We ran DFT-HSE06 on ZnBiO3 in P-1, #2 and found that its theoretical energy band gap is 2.16 eV.
We ran DFT-r2SCAN on Zn7S6Se in R3m, #160 and found that its theoretical energy band gap is 2.15 eV.
When BiPt2BaAs in P21/m, #11 is calculated with DFT-HSE06, the theoretical energy band gap is 0.00 eV.
When K2PtTeS in Imm2 is calculated with r2SCAN+rVV10, the theoretical energy band gap is 1.23 eV.
We ran DFT-HSE06 on In5LiS4Se4 in P-42m, #111 (uniaxial strain ε = -2% along [110]) and found that its theoretical energy band gap is 2.08 eV.
We ran r2SCAN+D3(BJ) on C2H10N2Te5 in P21212, #18 and found that its theoretical energy band gap is 0.00 eV.
When PuLiCsBr5 in C2/c, #15 is calculated with DFT-HSE06, the theoretical energy band gap is 3.30 eV.
When SnZn2S4 in I-42m, #121 is calculated with DFT-HSE06, the theoretical energy band gap is 2.80 eV.
We ran RS-DDH on CuNa4KO2Se in P4/mmm, #123 and found that its theoretical energy band gap is 3.71 eV.
When Fe4EuCaSi4 in Cmmm, #65 (-3% (010) biaxial strain) is calculated with SCAN+rVV10, the theoretical energy band gap is 0.00 eV.
We ran DFT-HSE06 on Cd7Hg8YO16 in C2/m, #12 and found that its theoretical energy band gap is 0.00 eV.
When AlAg4Sc5 in P4/mmm, #123 is calculated with HSEsol, the theoretical energy band gap is 0.00 eV.
We ran DFT-PBEsol on VTaSi2 in R-3m, #166 and found that its theoretical energy band gap is 0.00 eV.
We ran DFT-HSE06 on Ac2NdRb3S6 in C2/m, #12 (remark: 4f levels left out) and found that its theoretical energy band gap is 3.54 eV.
We ran B3PW91 on PtS2Cl6 in P-1, #2 and found that its theoretical energy band gap is 3.44 eV.
We ran DFT-HSE06 on a (010) thin film of GdSi (gadolinium monosilicide) (thickness ≈ 8 Å, Zr substituted for the outermost Gd) and found that its theoretical energy band gap is 0.00 eV.
When Si0.5Ge0.5 (alloy, amorphous) is measured, the optical gap is 1.45 eV (film, hydrogenated a-Si,Ge:H, about 50 at.% Ge, glow discharge, Tauc plot). We ran GFN1-xTB (tight binding) on ordered Si0.5Ge0.5 in R-3m, #166 (under biaxial strain of +1.5% in the (0001) plane, other dimensions fixed) and found that its theoretical energy band gap is 0.00 eV.
When NbRh6Ga5 in Immm is calculated with DFT-r2SCAN, the theoretical energy band gap is 0.00 eV.
When PbPtPuO6 in P-31c is calculated with DFT-HSE06, the theoretical energy band gap is 2.87 eV.
We ran WC on Zn2Cr4CN in P-3m1, #164 and found that its theoretical energy band gap is 0.00 eV.
When Ni4Sr2Sb3As in P-4m2, #115 is calculated with DFT-HSE06, the theoretical energy band gap is 0.00 eV.
When NiZr3O in Cmcm, #63 (+2% (001) biaxial strain) is calculated with DFT-HSE06, the theoretical energy band gap is 0.00 eV.
When MoLaRa2O6 in Fm-3m, #225 (-1% (001) biaxial strain) is calculated with DFT-HSE06, the theoretical energy band gap is 0.00 eV.
When HgPb2S2I2 in C2/m, #12 is calculated with DFT-HSE06, the theoretical energy band gap is 2.85 eV.
When CdLi2GeSe2S2 in Pmn21, #31 is calculated with HSE06+D3, the theoretical energy band gap is 3.15 eV.
When FePd6Te in P4/mmm is calculated with DFT-HSE06, the theoretical energy band gap is 0.00 eV.
We ran DFT-PBEsol on the (001) surface of MgFeF4 in C2/c (3.6 Å film) and found that its theoretical energy band gap is 0.46 eV.
When Na2CaCeBr8 in P2/m is calculated with DFT-HSE06, the theoretical energy band gap is 1.76 eV.
We ran DFT-r2SCAN on Y5As4S in Immm and found that its theoretical energy band gap is 0.00 eV.
We ran r2SCAN+U on MnMgF4 in Cmmm, #65 and found that its theoretical energy band gap is 3.89 eV.
When GaHgMn4C2 in P-6m2, #187 is calculated with PBEsol+DMFT, the theoretical energy band gap is 0.00 eV.
When Ba9Ge3N2 in P-3m1, #164 is calculated with DFT-HSE06, the theoretical energy band gap is 0.00 eV.